First-principles data

Sr2Ca3V3O13 (P63/m); r2SCAN+U; unit-cell volume 600.2 Å³; number of atoms in the cell 42
AlSe (P6₃mc); r2SCAN+D3(BJ); unit-cell volume (Z = 8) 398.0 Å³; volume per atom 24.87 Å³
H₄Pb₂CuO₄I₂ (P4mm); SevenNet-l3i5 (machine-learned potential); unit-cell volume 238.3 Å³; number of formula units Z 1; volume per atom 18.33 Å³
InBNAs (R3m); r2SCAN meta-GGA; unit-cell volume (hexagonal axes) 358.0 Å³; number of formula units Z 6